| crystal | symmetry | theory | remark | result |
|---|---|---|---|---|
| Li-Fe-Ru-Al compound LiFe<sub>2</sub>Ru<sub>6</sub>Al<sub>3</sub> | Immm, no. 71 | DFT (r2SCAN) | - | unit-cell volume 311.3 Å³; number of formula units Z 2 |
| Ge<sub>2</sub>La<sub>4</sub>SSe | P2/m, no. 10 | DFT (r2SCAN) | - | unit-cell volume 235.2 Å³; number of formula units Z 1 |
| Cd<sub>5</sub>PbS<sub>3</sub>Se<sub>3</sub> | Cm, no. 8 | SevenNet-0+D3(BJ) (machine-learned potential) | - | unit-cell volume (Z = 2) 675.1 Å³ |
| Lu2Sn2O7 | Fd-3m | r2SCAN+D3(BJ)-ATM | - | unit-cell volume 1087 Å³; number of formula units Z 8 |
| rubidium chromium telluride (RbCrTe<sub>2</sub>) | C2/c, no. 15 | DFT (r2SCAN) | - | unit-cell volume 613.2 Å³; number of atoms in the cell 16 |
| strontium calcium titanium oxide (SrCaTi<sub>2</sub>O<sub>6</sub>) | R3, no. 146 | DFT (r2SCAN) | - | unit-cell volume (hexagonal axes) 350.1 Å³; number of formula units Z 3; volume per atom 11.67 Å³ |
| NaInTe2 | R-3m | DFT (PBEsol) | - | unit-cell volume (hexagonal axes) 356.0 Å³; number of atoms in the cell 12 |
| barium zinc germanide (BaZnGe) | P-6m2, no. 187 | DFT (PBEsol) | - | unit-cell volume 79.38 Å³; number of formula units Z 1 |
| C<sub>2</sub>H<sub>6</sub>SBr<sub>4</sub> | P2<sub>1</sub>/m, no. 11 | r2SCAN+D4 | - | unit-cell volume 467.2 Å³; number of formula units Z 2; volume per atom 17.97 Å³ |
| potassium tantalum oxide (K<sub>3</sub>TaO<sub>4</sub>) | P2/c, no. 13 | r2SCAN+rVV10 | - | unit-cell volume (16 atoms) 252.0 Å³ |
| Mg-Pt compound MgPt | Pm-3m, no. 221 | DFT (r2SCAN) | - | unit-cell volume (2 atoms) 30.86 Å³ |
| zinc tin fluoride (ZnSn<sub>2</sub>F<sub>6</sub>) | R3, no. 146 | HSE06+D3 | - | unit-cell volume (hexagonal axes) 453.1 Å³; number of atoms in the cell 27 |
| calcium tin tungsten oxide (CaSnW<sub>2</sub>O<sub>8</sub>) | C2, no. 5 | r2SCAN+U | - | unit-cell volume 329.3 Å³; number of atoms in the cell 24 |
| PdSeS | Pca21 | PET-MAD-S 1.6 (machine-learned potential) | - | unit-cell volume (12 atoms) 253.7 Å³ |
| Ba2Pt2Ga3Pb | P1 | PET-OMAD-S (machine-learned potential) | - | unit-cell volume 193.6 Å³; number of atoms in the cell 8; volume per atom 24.19 Å³ |
| Sc2PSe | Pmmn | DFT (PBEsol) | - | unit-cell volume (8 atoms) 151.3 Å³; volume per atom 18.91 Å³ |
| PbB2S4 | I422 | PET-OMAD-S (machine-learned potential) | - | unit-cell volume (14 atoms) 261.2 Å³; volume per atom 18.66 Å³ |
| manganese cobalt nitride (Mn<sub>2</sub>Co<sub>2</sub>N) | Cmmm, no. 65 | PET-OMat-S (machine-learned potential) | - | unit-cell volume (Z = 2) 102.3 Å³ |
| indium aluminum arsenide (InAl<sub>3</sub>As<sub>4</sub>) | R3m, no. 160 | DFT (PBEsol) | - | unit-cell volume (hexagonal axes) 580.1 Å³; number of formula units Z 3 |
| MnSn<sub>2</sub> (manganese distannide) | Pnnm, no. 58 | DFT (PBEsol) | not the ground state | unit-cell volume 128.7 Å³; number of formula units Z 2; volume per atom 21.46 Å³ |
| BiCu<sub>4</sub>Ge<sub>2</sub>Hf<sub>4</sub>Sb<sub>3</sub>Si<sub>2</sub> | Fmm2, no. 42 | PET-OMat-S (machine-learned potential) | - | unit-cell volume (Z = 4) 1198 Å³ |
| I<sub>2</sub>P<sub>2</sub>SbTa | P-6m2, no. 187 | PBE+D3(BJ) | - | unit-cell volume (6 atoms) 159.1 Å³ |
| Co-Ni-Ru compound Co<sub>2</sub>Ni<sub>2</sub>Ru<sub>3</sub> | Cm, no. 8 | DFT (r2SCAN) | doubtful | unit-cell volume 171.6 Å³; number of atoms in the cell 14; volume per atom 12.25 Å³ |
| MgCd3Zn2S6 | P3m1 | PET-MAD-S 1.6 (machine-learned potential) | - | unit-cell volume (Z = 1) 275.4 Å³ |